First-principles data

When the cesium carbide CsC10 [Im-3, cubic] is calculated with DFT-r2SCAN, the me* is 2.90 m_0. When AgGeSiP3 [Cm, monoclinic] is calculated with PET-MAD-S 1.6 (machine-learned potential), the modulus of rigidity (Hill average) is 35.05 GPa, the E_Hill is 91.18 GPa, the Poisson's ratio (Hill) is 0.301, the longitudinal wave velocity of the polycrystalline aggregate is 5.451 km/s, the polycrystalline transverse sound velocity is 2.910 km/s and the elastic Debye temperature θD is 355.6 K. We ran DFT-r2SCAN on intermetallic La7Rh3 [P63mc, hexagonal] and found that its electron-phonon resistivity at 300 K is 300.0 uOhm cm. We ran DFT-r2SCAN on a-Si0.56B0.44O0.746N0.689 (remark: a learned potential made the glass) and found that its static dielectric constant ε0 is 5.76. We ran DFT-r2SCAN on Sc2Rh3In [P4/mmm] and found that its imaginary dielectric function ε2 (interband only) at 0.5 eV is 105, its imaginary dielectric function ε2 (interband only) at 0.75 eV is 63, its imaginary dielectric function ε2 (interband only) at 1 eV is 34, its imaginary dielectric function ε2 (interband only) at 1.25 eV is 23, its imaginary dielectric function ε2 (interband only) at 1.5 eV is 20 and its imaginary dielectric function ε2 (interband only) at 2 eV is 13. When intermetallic Ba2PtAuIn4 [Amm2, orthorhombic] is calculated with DFT-r2SCAN, the plasma frequency ωp is 3.84 eV, the square root of the mean-square Fermi velocity is 5.55 ×10⁵ m/s, the electrical resistivity times electron MFP is 19.7 ×10⁻¹⁶ Ω m², the ωp,min is 3.20 eV, the maximum Drude plasma frequency is 4.19 eV and the product of resistivity and electron mean free path along the most favourable axis is 17.4 ×10⁻¹⁶ Ω m². We ran DFT-r2SCAN on intermetallic CaAg2Zn2 [I4/mmm, tetragonal] (remark: metallic, and in good metals electrons carry most of the heat) and found that its electronic thermal conductivity from the Wiedemann–Franz law at 300 K is 74 W/(m K), its B/G ratio is 3.86, its longitudinal elastic wave velocity (vl) is 3.68 km/s, its transverse sound velocity is 1.61 km/s, its Debye sound velocity vD is 1.82 km/s, its T_Debye is 200 K and its theoretical minimum κL is 0.52 W/(m K). We ran DFT-r2SCAN on the lanthanum palladium bismuth antimonide LaPd2BiSb [P4/nmm, tetragonal] and found that its R at λ = 450 nm is 45 %, its R at λ = 550 nm is 49 %, its R at λ = 633 nm is 47 % and its R at λ = 650 nm is 48 %. We ran r2SCAN+rVV10 on Sn3NiAg8Te4S8 [Cm, monoclinic] and found that its magnetic moment per atom is 0.00 μB per atom. We ran r2SCAN+rVV10 on the cesium indium uranium sulfide Cs3InU3S8 [R-3m, rhombohedral] and found that its μ0M is 0.19 T and its spin polarization of the density of states at the Fermi level is 78 %. When C2H3K2O5P [P21/c, monoclinic] (temperature: 300 K) is calculated with r2SCAN+rVV10, the a-axis lattice thermal conductivity is 1.1 W/(m K) and the lattice thermal conductivity along the b axis is 0.85 W/(m K). We ran DFT-r2SCAN on MgGaSn2 [Cmmm] and found that its Sn 5p orbital occupancy per atom is 2.7 and its Sn 5p-band center vs. EF (occupied states) is -3.28 eV. When cubic BaZrO3(100) on a tetragonal GeO2(100) substrate is calculated with r2SCAN+rVV10, the interface separation energy is 1.11 J m-2, the d_min (film–substrate) is 1.79 Å and the dipole potential step across the interface is -1.91 eV. We ran HSE06 + SOC on Cu2AgPSe4 [I-42m, tetragonal] and found that its undoped Seebeck coefficient α at 600 K (scattering rate ∝ DOS) is -981 μV K⁻¹ and its undoped Seebeck coefficient α at 900 K (scattering rate ∝ DOS) is -655 μV K⁻¹. When hexagonal TaSi2(10-10) on an orthorhombic YGe3(010) substrate is calculated with r2SCAN+rVV10, the d_min (film–substrate) is 2.41 Å. We ran r2SCAN+U on jarosite-type NaV3S2O14H6 and found that its G is 39.4 GPa, its elastic modulus is 97.4 GPa, its Poisson's ratio is 0.24, its density is 3.03 g/cc, its K is 56.3 GPa and its elastic anisotropy index Aᵁ is 0.70. We ran DFT-PBEsol on intermetallic Co2Pd2Cu [I4mm, tetragonal] and found that its magnetic moment per atom is 0.75 μB per atom. We ran r2SCAN with HSE06 band edges on the oxygen self-interstitial in baddeleyite-type TaON (at the defect's most favorable μ limit) and found that its charge-state +1 formation energy (EF at the VB maximum) is 2.99 eV, its charge-state -1 formation energy (EF at the VB maximum) is 7.79 eV and its charge-state -2 formation energy (EF at the VB maximum) is 8.89 eV. We ran HSE06 + SOC on holes in ZnSr2PN [P21/m, monoclinic] and found that its S (900 K, doping 1e+18 cm⁻³) is 610 μV K⁻¹, its S (900 K, doping 1e+19 cm⁻³) is 412 μV K⁻¹, its S (900 K, doping 1e+20 cm⁻³) is 219 μV K⁻¹ and its S (900 K, doping 1e+21 cm⁻³) is 50 μV K⁻¹. When Cs2P2S6 [Immm, orthorhombic] is calculated with r2SCAN+rVV10, the band gap pressure coefficient is -79.6 meV/GPa, the calculated band gap volume deformation potential is 0.93 eV, the calculated rate of change of the minimum vertical gap with the natural logarithm of volume is 0.80 eV and the K is 11.7 GPa. When PtBaGeO6 [P312, trigonal] is calculated with DFT-r2SCAN, the Ge 4p orbital occupancy per atom is 0.9, the VBM-referenced center of mass of the occupied Ge 4p partial DOS is -4.75 eV, the O 2p orbital occupancy per atom is 4.9 and the VBM-referenced center of mass of the occupied O 2p partial DOS is -2.97 eV. We ran DFT-r2SCAN on W2CoB2 [Immm] and found that its K0 is 359 GPa. We ran r2SCAN+rVV10 on PtGeSeS2 [C2/m, monoclinic] and found that its heat of formation is -0.40 eV per atom. When KSbN2 [Fd-3m, cubic] is calculated with DFT-r2SCAN, the me* is 0.15 m_0. We ran r2SCAN+rVV10 on the (100) surface of Ba2As2S5 [Pca21] (ending in S (out of AsS) over As (out of AsS), S, S, Ba2S, As2S, S, Ba2S, S, S, AsS, AsS, S, S, Ba2S, S, As2S, Ba2S, S, S, AsS, AsS and S, from the bulk band edges) and found that its CBM depth below vacuum is 3.89 eV. When W8Co [I4/mmm] is calculated with optPBE-vdW, the calculated band gap Eg is 0.00 eV. We ran DFT-r2SCAN on the rubidium sodium mercury fluoride Rb2NaHgF6 [I4/mmm, tetragonal] and found that its hole effective mass mh* in the (001) plane is 9.0 m_0 and its mh* (∥ c) is 3.5 m_0. We ran DFT-r2SCAN on the potassium lithium lead oxide K2Li14Pb3O14 [Immm, orthorhombic] and found that its rms vibrational amplitude of potassium along a single axis at T = 0 K is 0.073 Å, its rms vibrational amplitude of lithium along a single axis at T = 0 K is 0.080 Å, its rms vibrational amplitude of lead along a single axis at T = 0 K is 0.028 Å and its rms vibrational amplitude of oxygen along a single axis at T = 0 K is 0.059 Å. We ran DFT-r2SCAN on intermetallic Sr2Ca6Pt [Fm-3m, cubic] and found that its K0 is 18 GPa. When the sodium copper rhodium fluoride NaCuRhF6 [P42nm, tetragonal] is calculated with DFT-r2SCAN, the closest Cu–F contact distance is 1.95 Å, the closest Rh–F contact distance is 1.96 Å and the closest Na–F contact distance is 2.15 Å. We ran DFT-HSE06 on LiZrNO [Pmmn] and found that its calculated band gap Eg is 2.90 eV. We ran r2SCAN+rVV10 on the rubidium silver tin telluride RbAgSnTe3 [P21/m, monoclinic] and found that its volume per atom is 33.9 Å^3/atom.